Q: What does r²SCAN give for tetragonal La-Mg-Cu compound La2MgCu (P4/mmm)?
A: The energy above the convex hull is 36 meV/atom, the E_coh per atom is 3.48 eV per atom, the total DOS at the Fermi energy is 1.11 per eV per atom, the bare Sommerfeld coefficient is 10.48 mJ/(mol K²) and the crystal density is 5.47 g/cm3.

Task: estimate the r²SCAN result for orthorhombic Ca-Ni-Ga compound Ca2Ni5Ga4 (Fmmm).
Answer: energy above the convex hull 46 meV/atom, E_coh per atom 3.96 eV per atom, total DOS at the Fermi energy 0.43 per eV per atom, bare Sommerfeld coefficient 11.1 mJ/(mol K²) and crystal density 6.16 g/cm3

Task: estimate the r²SCAN result for cubic vanadium telluride V3Te (Pm-3n).
Answer: energy above the convex hull 130 meV/atom, E_coh per atom 4.26 eV per atom, total DOS at the Fermi energy 0.61 per eV per atom, bare Sommerfeld coefficient 5.80 mJ/(mol K²), crystal density 8.00 g/cm3 and DFT+SOC formation energy -0.179 eV per atom

Q: What does r2SCAN+rVV10 give for triclinic TcRbH2Cl8 (P-1)?
A: The energy above the convex hull is 52 meV/atom, the E_coh per atom is 2.94 eV per atom, the total DOS at the Fermi energy is 0.23 per eV per atom, the bare Sommerfeld coefficient is 6.6 mJ/(mol K²) and the crystal density is 2.62 g/cm3.

Task: estimate the r²SCAN result for tetragonal Zr-Ti-Cu compound ZrTiCu (I4mm).
Answer: energy above the convex hull 16 meV/atom, E_coh per atom 4.86 eV per atom, total DOS at the Fermi energy 0.49 per eV per atom, bare Sommerfeld coefficient 3.48 mJ/(mol K²) and crystal density 6.52 g/cm3

Experimentally, LaB4 (P4/mbm) has a density of 5.44 g/cm³ (UB4 type, X-ray density).
Q: What does r²SCAN give for tetragonal lanthanum boride LaB4 (P4/mbm)?
A: The energy above the convex hull is 0.0 meV/atom, the E_coh per atom is 6.36 eV per atom, the total DOS at the Fermi energy is 0.11 per eV per atom, the bare Sommerfeld coefficient is 1.30 mJ/(mol K²) and the crystal density is 5.39 g/cm3.

Q: What does r²SCAN give for monoclinic Co-Zn compound CoZn5 (Cm)?
A: The energy above the convex hull is 62 meV/atom, the E_coh per atom is 2.02 eV per atom, the total DOS at the Fermi energy is 0.34 per eV per atom, the bare Sommerfeld coefficient is 4.80 mJ/(mol K²) and the crystal density is 8.09 g/cm3.

Q: What does r²SCAN give for monoclinic Y-Pt-Ga compound Y2Pt3Ga9 (C2/c)?
A: The energy above the convex hull is 36 meV/atom, the E_coh per atom is 4.34 eV per atom, the total DOS at the Fermi energy is 0.44 per eV per atom, the bare Sommerfeld coefficient is 14.4 mJ/(mol K²), the crystal density is 9.67 g/cm3 and the DFT+SOC formation energy is -0.702 eV per atom.

Task: estimate the r²SCAN result for orthorhombic Sc-Ir-Bi compound Sc5IrBi2 (Pnma).
Answer: energy above the convex hull 0.0 meV/atom, E_coh per atom 4.78 eV per atom, total DOS at the Fermi energy 0.64 per eV per atom, bare Sommerfeld coefficient 12.00 mJ/(mol K²), crystal density 7.40 g/cm3 and DFT+SOC formation energy -0.781 eV per atom

Q: What does r²SCAN give for CeYCu2Si2 (P-3m1)?
A: The energy above the convex hull is 0.0 meV/atom, the E_coh per atom is 4.89 eV per atom, the total DOS at the Fermi energy is 0.46 per eV per atom, the bare Sommerfeld coefficient is 6.48 mJ/(mol K²) and the crystal density is 5.85 g/cm3.

Task: estimate the r²SCAN result for tetragonal Mn-Pd-Bi compound MnPd9Bi2 (P4/mmm).
Answer: energy above the convex hull 0.0 meV/atom, E_coh per atom 4.01 eV per atom, total DOS at the Fermi energy 0.23 per eV per atom, bare Sommerfeld coefficient 6.5 mJ/(mol K²), crystal density 12.05 g/cm3 and DFT+SOC formation energy -0.250 eV per atom

Task: estimate the r²SCAN result for triclinic Pd-Pt-Ga compound Pd4Pt2Ga (P1).
Answer: energy above the convex hull 17 meV/atom, E_coh per atom 4.66 eV per atom, total DOS at the Fermi energy 0.99 per eV per atom, bare Sommerfeld coefficient 16.31 mJ/(mol K²), crystal density 14.12 g/cm3 and DFT+SOC formation energy -0.285 eV per atom